Computed values

Task: estimate the PET-OMAD-S (machine-learned potential) result for SrAg2Si2 (space group I4/mmm).
Answer: frequency of the lowest Γ-point optical mode (negative values denote imaginary frequencies) 87.57 cm⁻¹, mean linear thermal expansivity at 300 K 16.02 ×10⁻⁶ K⁻¹, Grüneisen constant γ at 300 K 1.867, heat capacity at constant pressure (300 K) 119.85 J/(mol K) and absolute entropy at 298.15 K 175.40 J/(mol K)

Q: What does a learned potential, quasi-harmonic to first order, at constant pressure, on a structure that the potential relaxed and DFT didn't give for DyZnSn (space group P63/mmc)?
A: The constant-pressure heat capacity at 300 K from a machine-learning potential is 73.5 J/(mol K).

Q: What does PET-OMAD-S (machine-learned potential) give for BInN2 (space group I-42d, no. 122)?
A: The frequency of the lowest Γ-point optical mode (negative values denote imaginary frequencies) is 155.7 cm⁻¹, the mean linear thermal expansivity at 300 K is 3.729 ×10⁻⁶ K⁻¹, the Grüneisen constant γ at 300 K is 0.924, the heat capacity at constant pressure (300 K) is 60.28 J/(mol K) and the absolute entropy at 298.15 K is 53.24 J/(mol K).

Q: What does DFT (PBEsol) give for thallium bismuth telluride (TlBiTe2) (space group R-3m, no. 166)?
A: The frequency of the lowest Γ-point optical mode (negative values denote imaginary frequencies) is 49.13 cm⁻¹, the mean linear thermal expansivity at 300 K is 19.32 ×10⁻⁶ K⁻¹, the Grüneisen constant γ at 300 K is 1.653, the heat capacity at constant pressure (300 K) is 101.52 J/(mol K) and the absolute entropy at 298.15 K is 218.36 J/(mol K).

Task: estimate the a learned potential, quasi-harmonic to first order, at constant pressure, on a structure that the potential relaxed and DFT didn't result for the zirconium cobalt carbide ZrCoC2 (space group Amm2, no. 38).
Answer: constant-pressure heat capacity at 300 K from a machine-learning potential 73.6 J/(mol K)

Task: estimate the PBEsol, quasi-harmonic to first order, at constant pressure, with the electrons' part, if any result for wulfenite (lead(II) molybdate) (PbMoO4).
Answer: molar heat capacity Cp at 300 K using the PBEsol functional 121.2 J/(mol K)
As measured, it has a heat capacity of 120 J/(mol K).

Task: estimate the PBEsol, quasi-harmonic to first order, at constant pressure result for D022 niobium trialuminide (NbAl3).
Answer: molar heat capacity Cp at 300 K using the PBEsol functional 88.8 J/(mol K)

Q: What does DFT (PBEsol) give for La4P3Te (space group Pm-3m)?
A: The mean linear thermal expansivity at 300 K is 10.01 ×10⁻⁶ K⁻¹, the Grüneisen constant γ at 300 K is 1.603, the heat capacity at constant pressure (300 K) is 194.64 J/(mol K) and the absolute entropy at 298.15 K is 290.80 J/(mol K).

Task: estimate the DFT (PBEsol) result for fluorite-type In2Pt.
Answer: mean linear thermal expansivity at 300 K 11.31 ×10⁻⁶ K⁻¹, Grüneisen constant γ at 300 K 1.935, heat capacity at constant pressure (300 K) 75.15 J/(mol K) and absolute entropy at 298.15 K 128.67 J/(mol K)

Task: estimate the DFT (PBEsol) result for the magnesium nickel silver antimonide Mg2NiAgSb2 (space group P-4m2, no. 115).
Answer: mean linear thermal expansivity at 300 K 14.41 ×10⁻⁶ K⁻¹, Grüneisen constant γ at 300 K 1.716, heat capacity at constant pressure (300 K) 146.22 J/(mol K) and absolute entropy at 298.15 K 207.60 J/(mol K)

Task: estimate the PET-OMAD-S (machine-learned potential) result for L12 AuPd3.
Answer: mean linear thermal expansivity at 300 K 11.29 ×10⁻⁶ K⁻¹, Grüneisen constant γ at 300 K 2.226, heat capacity at constant pressure (300 K) 98.08 J/(mol K) and absolute entropy at 298.15 K 149.64 J/(mol K)

Task: estimate the PBEsol, quasi-harmonic to first order, at constant pressure, with the electrons' part, if any result for the barium silicide BaSi8 (space group P-3m1, no. 164).
Answer: molar heat capacity Cp at 300 K using the PBEsol functional 190.8 J/(mol K)